Calculated properties

Y3ThSb4 (Cmmm); r2SCAN+rVV10; cell volume (Z = 2): 483.0 Å³
FeCo15Ni4 (P4/mmm); DFT (r2SCAN); cell volume: 215.8 Å³; number of atoms in the cell: 20
cubic CsO4Cl (F-43m); DFT-PBEsol; cell volume (24 atoms): 474.4 Å³
Nb₃TaC₂ (Pmn2₁); DFT-PBEsol; cell volume: 164.6 Å³; number of formula units Z: 2